Simulation summary

Co2RhIr2 (P-3m1); r2SCAN meta-GGA; electric field gradient (EFG) V_zz at cobalt nuclei: -2.54 ×10²¹ V/m²; quadrupole asymmetry parameter for cobalt: 0.00; Co NQCC (absolute value): 25.8 MHz; highest-frequency Co NQR line: 5.53 MHz; quadrupole asymmetry parameter for rhodium: 0.00
ordered In0.4Ga0.6 (R-3m); r2SCAN meta-GGA; shortest Ga–Ga distance: 2.69 angstrom; In–Ga nearest-neighbor distance: 2.92 angstrom
TlCdZrF7 (Cmcm), v_{F}⁰ (site 4 of 4), 40-atom host supercell; r2SCAN+rVV10 (remark: doubtful: a label or description may not fit the structure that was computed); maximum local spin moment: 0.142 Bohr magnetons
RhCu4Zn (C2/m); r2SCAN meta-GGA; B_0: 171 GPa
K4La3YTe8 (R-3m); r2SCAN+rVV10; Te 5s orbital occupancy per atom: 1.7; tellurium 5s band centre (filled states only, valence band top at zero): -9.72 eV; Te 5p orbital occupancy per atom: 4.8; tellurium 5p band centre (filled states only, valence band top at zero): -1.32 eV
K2Mn2CrO6 (C2); r2SCAN+U; O 2p orbital occupancy per atom: 5.0; oxygen 2p band centre (filled states only, valence band top at zero): -3.67 eV
KCd2InSe4 (I-42m); r2SCAN meta-GGA; lowest optical-branch frequency at the BZ center (negative for an imaginary mode): 40.81 cm⁻¹
NaPbBrF2 (P4mm); r2SCAN shifted to the HSE06 gap + spin-orbit coupling; ordinary refractive index at 589 nm: 1.91; RI at 589 nm (along c): 1.77
MnSc2HfS6 (R3); r2SCAN + spin-orbit coupling; MCA constant: -0.068 MJ/m³; magnetic anisotropy energy (MAE): -0.088 meV per magnetic atom
KAgZn3O4 (Cm); DD-RSH-CAM; theoretical minimum direct band gap: 2.996 eV
ZrCoRuSi2 (I-4m2); r2SCAN meta-GGA; plasma frequency ω_p: 4.44 eV; root-mean-square Fermi velocity: 5.22 ×10⁵ m/s; ρλ: 13.9 ×10⁻¹⁶ Ω m²; lowest plasma frequency ω_p: 3.81 eV; maximum plasma frequency: 5.48 eV; ρ × λ (best axis): 9.98 ×10⁻¹⁶ Ω m²
La3YFe4O12 (Pm); r2SCAN+U; mean phonon frequency ⟨ω⟩ for La atoms: 132 cm⁻¹; mean phonon frequency ⟨ω⟩ for Y atoms: 161 cm⁻¹; mean phonon frequency ⟨ω⟩ for Fe atoms: 256 cm⁻¹; mean phonon frequency ⟨ω⟩ for O atoms: 388 cm⁻¹